First-principles data

formula, space group, system, theory, remark, result
1T-SiTe2, P-3m1, "C substituting for Si, 1 in 9", MS-B86bl, doubtful: it includes the strain energy of another functional's geometry, ΔE_sub 3.60 eV
NaCl-type lanthanum arsenide, -, -, r²SCAN+rVV10, -, energy of the decomposition reaction yielding solid As 3.67 eV per As atom
amorphous Ge45Si18Se37, -, -, DFT-r2SCAN, a learned potential made the glass, static dielectric constant ε0 14.318
tetragonal CdBaAsF, "P4/nmm, tetragonal", conduction-band electrons, r²SCAN with spin–orbit coupling, -, thermoelectric power at 600 K and a carrier density of 1e+18 cm⁻³ -463 μV/K; thermoelectric power at 600 K and a carrier density of 1e+19 cm⁻³ -269 μV/K; thermoelectric power at 600 K and a carrier density of 1e+20 cm⁻³ -103 μV/K
Ra2CuAmO6, I4/mmm, -, r²SCAN+U, -, radium electric field gradient (Vzz) -5.29 ×10²¹ V/m²; quadrupole asymmetry parameter for radium 0.14; copper electric field gradient (Vzz) -14.0 ×10²¹ V/m²; quadrupole asymmetry parameter for copper 0.03; modulus of the copper nuclear quadrupole coupling e²Qq/h 74.5 MHz; highest-frequency Cu NQR line 37.2 MHz
monoclinic hafnium oxide (10-1) contacted by monoclinic Ta2Se3(10-1), -, -, r²SCAN+rVV10 with HSE06 band edges, this method failed a lab check: a barrier's change between two metals on one substrate, n-type barrier height 2.50 eV; p-type barrier height 3.17 eV
Cs2InF5, P4/mmm, -, vdW-DF2, doubtful, hole effective mass mh* harmonically averaged over directions 5.729 m_0
tetragonal Ga8Ba, "I4/mmm, tetragonal", -, DFT-r2SCAN, -, E_form -0.07 eV per atom